DFT results

Compound, Symmetry, Method, Remark, Result
ZrPN₃, C2/c, r²SCAN, -, band gap pressure coefficient -6.4 meV/GPa; calculated dE_g/d ln V 1.24 eV; modulus of hydrostatic compression 195 GPa
Pr2Mn2O3Se2, I4/mmm, r²SCAN, 4f levels left out; 4f moments left out, band gap pressure coefficient -48.2 meV/GPa; calculated dE_g/d ln V 3.80 eV; calculated derivative of the smallest direct gap with respect to ln V 3.10 eV; slope of ln(magnetic moment) vs. ln(volume) 0.15; modulus of hydrostatic compression 78.9 GPa
VO(AsO4), Cc, r²SCAN, -, band gap pressure coefficient 1.4 meV/GPa; calculated dE_g/d ln V -0.06 eV; calculated derivative of the smallest direct gap with respect to ln V -1.07 eV; modulus of hydrostatic compression 40.9 GPa
CsSmSiS4, P212121, r2SCAN+rVV10, 4f levels left out, band gap pressure coefficient -41.4 meV/GPa; calculated dE_g/d ln V 1.09 eV; calculated derivative of the smallest direct gap with respect to ln V 1.19 eV; modulus of hydrostatic compression 26.4 GPa
Cu₆TaNbSe₈, F4̄3m, r²SCAN, -, band gap pressure coefficient -10.4 meV/GPa; calculated dE_g/d ln V 0.39 eV; modulus of hydrostatic compression 38.0 GPa
Ba2ZnMoO6, Fm-3m, r²SCAN, -, band gap pressure coefficient -10.6 meV/GPa; calculated dE_g/d ln V 1.49 eV; calculated derivative of the smallest direct gap with respect to ln V -1.88 eV; modulus of hydrostatic compression 141 GPa
perovskite BaZrS₃, -, r2SCAN+rVV10, -, band gap pressure coefficient -17.3 meV/GPa; calculated dE_g/d ln V 1.36 eV; calculated derivative of the smallest direct gap with respect to ln V 1.36 eV; modulus of hydrostatic compression 78.5 GPa
CaGe2O5, P-1, r²SCAN, -, band gap pressure coefficient 65.1 meV/GPa; calculated dE_g/d ln V -8.16 eV; calculated derivative of the smallest direct gap with respect to ln V -8.19 eV; modulus of hydrostatic compression 125 GPa